DFT results

- Ga3P2As [I-4m2]: PBEsol on HSE06 bands + SOC hole mobility μh at 300 K (averaged over directions) 341.2 cm2/V·s, basal-plane hole mobility at 300 K 358.7 cm2/V·s, hole mobility parallel to c at T = 300 K 306.3 cm2/V·s